Calculated properties

[DFT-PBE] OsTh (Pm-3m), (110) face: work function = 3.27 eV
[DFT-PBEsol] WNiIr2 (Cmcm), (221) surface, no spin: work function = 5.27 eV